First-principles data

At the DFT (PBEsol) level, cubic CdF2 shows a volume of the unit cell of 156.9 Å³ and a number of atoms in the cell of 12.